Simulation summary

Formula, Symmetry, Theory, Result
C4H12CoO9, Cc, r2SCAN+U+rVV10 shifted to the HSE06 gap, static index of refraction (electronic only) 1.63; optical dielectric constant 2.66; refractive index n (λ = 589 nm) 1.66; zero-frequency electronic birefringence Δn(0) 0.127; birefringence Δn at 589 nm 0.136; Abbe number (νd) 30
bismuth metaphosphate (BiP3O9), C222_1, r2SCAN shifted to the HSE06 gap, static index of refraction (electronic only) 1.71; optical dielectric constant 2.93; refractive index n (λ = 589 nm) 1.73; zero-frequency electronic birefringence Δn(0) 0.012; birefringence Δn at 589 nm 0.012; Abbe number (νd) 51
AuK3Sn4, Pmmn, r2SCAN shifted to the HSE06 gap, static index of refraction (electronic only) 3.65; optical dielectric constant 13.3; refractive index n (λ = 589 nm) 3.23; zero-frequency electronic birefringence Δn(0) 1.245; birefringence Δn at 589 nm 0.700; photon energy hν at the 1 per micron onset of direct absorption 0.89 eV
AcMnO6Tl2, P1, r2SCAN shifted to the HSE06 gap, static index of refraction (electronic only) 2.30; optical dielectric constant 5.29; refractive index n (λ = 589 nm) 2.42; zero-frequency electronic birefringence Δn(0) 0.140; birefringence Δn at 589 nm 0.235; photon energy hν at the 1 per micron onset of direct absorption 1.68 eV
F6HgRb3, P2_1/c, r2SCAN shifted to the HSE06 gap, static index of refraction (electronic only) 1.57; optical dielectric constant 2.48; refractive index n (λ = 589 nm) 1.66; zero-frequency electronic birefringence Δn(0) 0.086; birefringence Δn at 589 nm 0.107; photon energy hν at the 1 per micron onset of direct absorption 1.58 eV
AuBr4Cs5, I4/mmm, r2SCAN+rVV10 shifted to the HSE06 gap, static index of refraction (electronic only) 1.74; optical dielectric constant 3.03; refractive index n (λ = 589 nm) 1.80; zero-frequency electronic birefringence Δn(0) 0.012; birefringence Δn at 589 nm 0.025; Abbe number (νd) 15
AsO7PZn2, Cm, r2SCAN shifted to the HSE06 gap, static index of refraction (electronic only) 1.75; optical dielectric constant 3.05; refractive index n (λ = 589 nm) 1.77; zero-frequency electronic birefringence Δn(0) 0.032; birefringence Δn at 589 nm 0.034; Abbe number (νd) 56
GdNpOP, Pmc2_1, r2SCAN shifted to the HSE06 gap, static index of refraction (electronic only) 4.21; optical dielectric constant 17.7; refractive index n (λ = 589 nm) 2.51; zero-frequency electronic birefringence Δn(0) 1.417; birefringence Δn at 589 nm 0.458; photon energy hν at the 1 per micron onset of direct absorption 0.55 eV